According to B3LYP, cotunnite-type barium dibromide has a volume of the unit cell of 446.9 Å³ and a number of formula units Z of 4.
According to GFN1-xTB (tight binding), MoW₂VS₈ (Pmm2, orthorhombic) (remark: doubtful: it relaxed to a cell whose proportions differ from the given one's by over 8%) has a unit cell volume of 200.1 Å³, a number of formula units Z of 1 and a volume per atom of 16.68 Å³.
At the DFT-HSE06 level, HgIn₂Te₄ (P4̄2m, tetragonal) shows a unit cell volume of 253.2 Å³, a number of formula units Z of 1 and a volume per atom of 36.17 Å³.
At the EAM (force field) level, ZrGa2-type TiAl₂ shows a cell volume V (12 atoms) of 199.3 Å³.
At the rev-vdW-DF2 level, PbMoCSn (P3m1, trigonal) shows a cell volume (Z = 3) of 249.6 Å³.
According to HSEsol, PZT 20/80 (Cmm2, orthorhombic) has a conventional cell volume of 643.0 Å³ and a number of atoms in the cell of 50.
According to OFR2, Be4Te3O (P-43m) has a cell volume (8 atoms) of 140.7 Å³ and a volume per atom of 17.59 Å³.
According to DFT-r2SCAN, gadolinium nickel borocarbide (I4/mmm, tetragonal) has a cell volume of 130.6 Å³ and a number of atoms in the cell of 12.
At the MEAM (force field) level, C14 Laves phase NbFe2 (P63/mmc) shows a volume of the unit cell of 163.8 Å³, a number of formula units Z of 4 and a volume per atom of 13.65 Å³.
At the r2SCAN+rVV10 level, InSbS₄ (I4̄, tetragonal) shows a volume of the unit cell of 327.4 Å³ and a number of formula units Z of 2.
According to DFT-r2SCAN, beryllium dicarbide (P6/mmm, hexagonal) has a unit cell volume (3 atoms) of 37.92 Å³.
At the DFT (LDA) level, Janus SnSSe (P3m1, trigonal) shows a conventional cell volume of 68.95 Å³, a number of formula units Z of 1 and a volume per atom of 22.98 Å³.
According to DFT (LDA), ScPt₂Co (P4/mmm, tetragonal) has a unit cell volume (Z = 1) of 56.43 Å³.
At the PET-OMat-S (machine-learned potential) level, ZrTi₃Zn₂N₂ (Pm, monoclinic) shows a unit cell volume of 111.9 Å³ and a number of atoms in the cell of 8.
According to HSE06+D3, CH₂Br₂ (C2/c, monoclinic) has a unit cell volume (Z = 8) of 796.9 Å³.
At the DFT-HSE06 level, ZrV₃C₄ (Pmm2, orthorhombic) shows a unit cell volume (8 atoms) of 97.49 Å³.